Calculated properties

hybrid DFT (HSE06) gives cubic zirconium indium nitride (Zr3InN) (#221) a unit cell volume (Z = 1) of 90.61 Å³. DFT-PBEsol gives LiBO2 (I-42d) a unit-cell volume (Z = 4) of 114.6 Å³ and a volume per atom of 7.165 Å³.